First-principles data

Ni7Al2Ge2 [No. 187] by PET-OMat-S (machine-learned potential) => cell volume (Z = 1) 135.7 Å³, volume per atom 12.34 Å³
Lu [P63/mmc] by MACE-MPA-0 (machine-learned potential) => cell volume 58.11 Å³, number of atoms in the cell 2
CuMg30AlO32 [No. 123] by HSE06 => cell volume (Z = 1) 592.6 Å³, volume per atom 9.260 Å³
Ir3Sn2S2 [No. 166] by r2SCAN => cell volume (hexagonal axes, 21 atoms) 380.3 Å³
(C4H6ON3)(HSO4) [No. 9] by r2SCAN+D4 => cell volume (80 atoms) 755.2 Å³
LiAlZr2O6 [No. 25] by r2SCAN => cell volume (10 atoms) 128.3 Å³
InP3 [No. 166] by PBE+rVV10L => cell volume (hexagonal axes, Z = 6) 486.6 Å³, volume per atom 20.27 Å³
Mg2Ti3Ta4N9 [No. 166] by r2SCAN => cell volume (hexagonal axes) 549.7 Å³, number of atoms in the cell 54
TiMo2SSe5 [P3m1] by rev-vdW-DF2 => cell volume 180.9 Å³, number of formula units Z 1
rock salt AlN by PBEsol => cell volume (Z = 4) 66.11 Å³, volume per atom 8.264 Å³
ReGa31Sb24As8 [No. 8] by r2SCAN+rVV10 => cell volume 3433 Å³, number of formula units Z 2
NbCoSn half-Heusler by r2SCAN => cell volume 208.6 Å³, number of formula units Z 4
Ba4PBiO [No. 107] by r2SCAN => cell volume 492.8 Å³, number of formula units Z 2
HfWSi [No. 62] by r2SCAN => cell volume 197.3 Å³, number of formula units Z 4
C10H6Br2AgI4N2 [P-1] by r2SCAN+D3(BJ) => cell volume 457.0 Å³, number of atoms in the cell 25
Ba2Cd4InSi3 [No. 115] by HSE06 => cell volume (10 atoms) 253.2 Å³, volume per atom 25.32 Å³